First-principles data

Crystal, Symmetry, Functional, Volume of the conventional unit cell [Å³], Number of formula units Z
CaNiSi₂, "P6₃/mmc, No. 194", GGA-PBEsol, 134.6, 2